First-principles data

Li8Se3O (Pm-3m, cubic) | PBEsol | isotropic shear modulus μ (Hill approximation) 8.33 GPa | E_Hill 23.40 GPa | highest zone-center phonon frequency of the computed cell 540.1 1/cm | ν_H 0.405
lanthanum phosphate (Cmcm, orthorhombic) | r2SCAN | magnetic moment per atom 0.00 Bohr magnetons per atom
Li2HfI6 (R-3, rhombohedral) | r2SCAN+rVV10 | ρ 5.20 g/cm3 | cohesive energy per atom 3.24 eV/atom
nitronium nitrate (dinitrogen pentoxide) (P6_3/mmc, hexagonal) | r2SCAN+rVV10 | ρ 2.27 g/cm3 | decomposition energy (negative if stable) 32 meV atom⁻¹ | cohesive energy per atom 3.58 eV/atom [experiment: density = 2 g/cm³ (hexagonal, 291 K)]
CsRbCrO4 (C2/m, monoclinic) | r2SCAN | calculated VBM–CBM gap 3.37 eV
cesium sulfate (Pnma, orthorhombic) | r2SCAN0 | calculated E_g^dir 8.28 eV | ρ 4.28 g/cm3 | decomposition energy (negative if stable) -219 meV atom⁻¹ [experiment: density = 4.243 g/cm³ (orthorhombic, single crystal, 293 K)]
InAuCuSb (P3m1, trigonal) | r2SCAN | softest optical mode frequency at q = 0 (negative if unstable) 77.95 1/cm
Ga2Al3As4Bi (R3m, rhombohedral) | PBE+D3(BJ) | near-Fermi-level density of states (DOS, window half-width ≈ 0.2 eV) 0.046 states/eV per atom
Au2PdSn (P-6m2, hexagonal) | r2SCAN | softest optical mode frequency at q = 0 (negative if unstable) 81.99 1/cm
Al2In4N3P3 (Cm, monoclinic) | LDA | near-Fermi-level density of states (DOS, window half-width ≈ 0.4 eV) 0.114 states/eV per atom
KCu3Se2 (R3m, rhombohedral) | r2SCAN | E_f -0.42 eV/atom
tin diselenide, atomically thin sheet, parallel-stacked bilayer with Se directly above non-interfacial Se | PET-MAD-S 1.6+D3(BJ) (machine-learned potential) | bilayer E_bind per unit area 0.285 J m⁻²
sodium tetracyanoborate (Fd-3m, cubic) | HSE06 | calculated VBM–CBM gap 8.21 eV
Cd2MnS3 (P3m1), Se substituting for S (next to 3 Cd and 1 Mn), 1 in 12 | PBEsol (remark: not the ground state; doubtful: it includes the strain energy of another functional's geometry) | energy of substitution 0.31 eV
RbCaH3 (Pm-3m), compare: mixture | BEEF-vdW against the same mixture | reaction energy for formation from competing phases with the BEEF-vdW functional -7 meV atom⁻¹
famatinite-type In0.25Ga0.75N | PBEsol | conduction-band effective mass 0.11 m₀